Calculated properties

Task: estimate the r2SCAN meta-GGA result for MgPdZnIn (Pmmm).
Answer: ratio of absorption cross-section to particle volume for a small sphere suspended in water at wavelengths of 400 to 700 nm 15 μm²/μm³ and ratio of absorption cross-section to particle volume for a small sphere suspended in water at wavelengths of 700 to 1350 nm 3.1 μm²/μm³

Task: estimate the r2SCAN meta-GGA result for GaCd2LiS4 (I-4, tetragonal) (+3% biaxial strain in the (001) plane).
Answer: hole eff. mass (directional harmonic avg.) 0.549 m₀, strain energy 7.123 meV/atom and mean in-plane normal stress in the tension-positive convention 1.654 GPa

Q: What does r²SCAN+rVV10 with HSE06 band edges give for Fd-3m Ge(100) on Fm-3m PbSe(100)?
A: The valence-band edge of Ge above that of PbSe is 0.171 eV and the conduction-band edge of Ge above that of PbSe is 0.531 eV.

Task: estimate the r2SCAN meta-GGA result for Ta2CdBa3O9 (P-3m1, trigonal).
Answer: inverse volume compressibility 146 GPa

Q: What does r²SCAN+U give for MnSbO4 (Cmmm, orthorhombic)?
A: The Pugh's ratio B/G is 1.95, the speed of longitudinal sound waves is 6.82 km s⁻¹, the shear-wave speed c_s is 3.76 km s⁻¹, the mean sound speed is 4.19 km s⁻¹, the T_D is 555 K and the κ_L,min is 1.6 W/(m·K).

Task: estimate the DFT-LDA result for BTaO4 (F-43m).
Answer: lowest Γ-point phonon frequency excluding acoustic modes (imaginary reported as negative) 39.92 cm-1, ε_∞ (isotropic average) 2.668, polarization-averaged long-wavelength refractive index 1.633 and signed birefringence (n_ε − n_ω) 0.000

Q: What does HSE06 with spin–orbit coupling give for holes in Sr2Zr3O8 (C2/m)?
A: The Seebeck coefficient at room temperature and a carrier concentration of 1e+18 cm⁻³ is 688 μV K⁻¹, the Seebeck coefficient at room temperature and a carrier concentration of 1e+19 cm⁻³ is 490 μV K⁻¹, the Seebeck coefficient at room temperature and a carrier concentration of 1e+20 cm⁻³ is 295 μV K⁻¹ and the Seebeck coefficient at room temperature and a carrier concentration of 1e+21 cm⁻³ is 126 μV K⁻¹.

Q: What does DFT (PBEsol) give for ordered AlP0.625Sb0.375 (Pm, monoclinic) (+1.5% biaxial strain in the (010) plane)?
A: The lowest Γ-point phonon frequency excluding acoustic modes (imaginary reported as negative) is 38.42 cm-1.